Within r2SCAN+rVV10, trigonal SnLaTlBr6 (space group P-31c) is found to have a ΔEf of -1.45 eV atom⁻¹.

A substitutionally disordered alloy of NbS2.25Se0.75 (space group P21/m) was studied in r2SCAN+rVV10, where its ΔEf equals -0.92 eV atom⁻¹.

trigonal ZnMnSr2O2Se2 (space group P3m1) was studied in DFT-r2SCAN, where its ΔEf equals -2.06 eV atom⁻¹.

Within DFT-r2SCAN, TiRuSbO6 (space group P312) is found to have a ΔEf of -1.97 eV atom⁻¹.

Within r2SCAN+rVV10, V7S12 (space group C2/m) is found to have a ΔEf of -1.14 eV atom⁻¹.

Within DFT-r2SCAN, monoclinic Sn3CdPb2S6 (space group C2/m) (remark: doubtful: it includes the strain energy of another functional's geometry) is found to have a ΔEf of -0.53 eV atom⁻¹.

Within DFT-r2SCAN, V3MnGa2C2 (space group P3m1) (remark: doubtful: it includes the strain energy of another functional's geometry) is found to have a ΔEf of -0.49 eV atom⁻¹.

TaZn2Al5 (space group C2/m) was studied in DFT-r2SCAN, where its ΔEf equals -0.09 eV atom⁻¹.